[r2SCAN+rVV10] Na2ThTe3 (space group C2/m): density of states effective mass for electrons = 0.87 m₀, NC (300 K) = 2e+19 cm^-3, energy separation to the next conduction band = 0.28 eV, hole effective mass = 1.4 m₀, effective hole mass for density of states calculations = 3.9 m₀, effective valence band density of states (300 K) = 1.9e+20 cm^-3
[r2SCAN+rVV10] monoclinic NpOF3 (space group C2/m, no. 12): density of states effective mass for electrons = 18 m₀, NC (300 K) = 1.9e+21 cm^-3, E(next same-spin CB) − E(lowest CB) = 0.06 eV, energy separation to the opposite-spin conduction band minimum = 0.50 eV, hole effective mass = 13 m₀, effective hole mass for density of states calculations = 8.5 m₀
[r2SCAN+U] MnRhVO6 (space group P-31c): density of states effective mass for electrons = 1.5 m₀, NC (300 K) = 4.7e+19 cm^-3, E(next same-spin CB) − E(lowest CB) = 0.04 eV, hole effective mass = 4.1 m₀, effective hole mass for density of states calculations = 8.0 m₀, effective valence band density of states (300 K) = 5.6e+20 cm^-3
[r2SCAN] monoclinic Li3IrO4 (space group C2/m, no. 12): density of states effective mass for electrons = 14 m₀, NC (300 K) = 1.4e+21 cm^-3, E(next same-spin CB) − E(lowest CB) = 0.05 eV, hole effective mass = 12 m₀, effective hole mass for density of states calculations = 15 m₀, effective valence band density of states (300 K) = 1.4e+21 cm^-3
[r2SCAN+rVV10] orthorhombic Cs2CaBr3Cl (space group Immm, no. 71): density of states effective mass for electrons = 0.39 m₀, NC (300 K) = 6.1e+18 cm^-3, energy separation to the next conduction band = 0.18 eV, hole effective mass = 5.6 m₀, effective hole mass for density of states calculations = 7.5 m₀, effective valence band density of states (300 K) = 5.1e+20 cm^-3
[r2SCAN+rVV10] Cs2AmO2Cl4 (space group C2/m): density of states effective mass for electrons = 13 m₀, NC (300 K) = 1.2e+21 cm^-3, E(next same-spin CB) − E(lowest CB) = 0.78 eV, energy separation to the opposite-spin conduction band minimum = 0.89 eV, hole effective mass = 2.7 m₀, effective hole mass for density of states calculations = 1.8 m₀
[r2SCAN+rVV10] monoclinic C6H8CdCl2N2 (space group P2_1/m, no. 11): density of states effective mass for electrons = 0.92 m₀, NC (300 K) = 2.2e+19 cm^-3, energy separation to the next conduction band = 0.48 eV, hole effective mass = 3.1 m₀, effective hole mass for density of states calculations = 2.9 m₀, effective valence band density of states (300 K) = 1.2e+20 cm^-3
[r2SCAN+rVV10] rhombohedral Rb4Ce3SmS8 (space group R-3m, no. 166): density of states effective mass for electrons = 0.93 m₀, NC (300 K) = 2.3e+19 cm^-3, E(next same-spin CB) − E(lowest CB) = 0.00 eV, energy separation to the opposite-spin conduction band minimum = 0.03 eV, effective hole mass for density of states calculations = 18 m₀, effective valence band density of states (300 K) = 2e+21 cm^-3
[r2SCAN] triclinic Ti2ON2 (space group P1, no. 1): density of states effective mass for electrons = 1.0 m₀, NC (300 K) = 2.6e+19 cm^-3, energy separation to the next conduction band = 0.61 eV, hole effective mass = 1.7 m₀, effective hole mass for density of states calculations = 3.6 m₀, effective valence band density of states (300 K) = 1.7e+20 cm^-3
[r2SCAN+rVV10] triclinic Mg(H2PO4)2·4H2O (space group P-1, no. 2): density of states effective mass for electrons = 0.50 m₀, NC (300 K) = 9e+18 cm^-3, energy separation to the next conduction band = 2.19 eV, hole effective mass = 17 m₀, effective hole mass for density of states calculations = 14 m₀, effective valence band density of states (300 K) = 1.4e+21 cm^-3
[r2SCAN+U] monoclinic Li3Ti2V2O8 (space group C2/m, no. 12): density of states effective mass for electrons = 1.9 m₀, NC (300 K) = 6.6e+19 cm^-3, E(next same-spin CB) − E(lowest CB) = 0.07 eV, hole effective mass = 3.3 m₀, effective hole mass for density of states calculations = 5.2 m₀, effective valence band density of states (300 K) = 3e+20 cm^-3
[r2SCAN+rVV10] monoclinic C12H12Cl2N2Pt (space group C2/c, no. 15): density of states effective mass for electrons = 6.3 m₀, NC (300 K) = 4e+20 cm^-3, energy separation to the next conduction band = 0.04 eV, hole effective mass = 18 m₀, effective hole mass for density of states calculations = 13 m₀, effective valence band density of states (300 K) = 1.2e+21 cm^-3
[r2SCAN+rVV10] orthorhombic ClF3 (space group Pnma, no. 62): density of states effective mass for electrons = 12 m₀, NC (300 K) = 1e+21 cm^-3, energy separation to the next conduction band = 0.00 eV, hole effective mass = 6.0 m₀, effective hole mass for density of states calculations = 12 m₀, effective valence band density of states (300 K) = 1.1e+21 cm^-3
[r2SCAN] cubic K4BaNp3O12 (space group Im-3m, no. 229): density of states effective mass for electrons = 6.1 m₀, NC (300 K) = 3.8e+20 cm^-3, E(next same-spin CB) − E(lowest CB) = 0.00 eV, effective hole mass for density of states calculations = 48 m₀, effective valence band density of states (300 K) = 8.2e+21 cm^-3, splitting between the top valence band and the next same-spin band = 0.00 eV
[r2SCAN] monoclinic CaAg2CuF6 (space group P2_1/c, no. 14): density of states effective mass for electrons = 12 m₀, NC (300 K) = 9.8e+20 cm^-3, E(next same-spin CB) − E(lowest CB) = 0.00 eV, energy separation to the opposite-spin conduction band minimum = 0.74 eV, hole effective mass = 14 m₀, effective hole mass for density of states calculations = 9.9 m₀
[r2SCAN] orthorhombic Sr5Al2F16 (space group Ccce, no. 68): density of states effective mass for electrons = 0.58 m₀, NC (300 K) = 1.1e+19 cm^-3, energy separation to the next conduction band = 0.52 eV, hole effective mass = 15 m₀, effective hole mass for density of states calculations = 12 m₀, effective valence band density of states (300 K) = 1e+21 cm^-3
[r2SCAN] monoclinic CdBe2F6 (space group C2/c, no. 15): density of states effective mass for electrons = 0.74 m₀, NC (300 K) = 1.6e+19 cm^-3, energy separation to the next conduction band = 2.15 eV, hole effective mass = 3.8 m₀, effective hole mass for density of states calculations = 7.1 m₀, effective valence band density of states (300 K) = 4.8e+20 cm^-3
[r2SCAN+rVV10] orthorhombic Rb3TaTe2Se2 (space group Fmm2, no. 42): density of states effective mass for electrons = 1.1 m₀, NC (300 K) = 2.9e+19 cm^-3, energy separation to the next conduction band = 0.14 eV, hole effective mass = 1.1 m₀, effective hole mass for density of states calculations = 1.2 m₀, effective valence band density of states (300 K) = 3.3e+19 cm^-3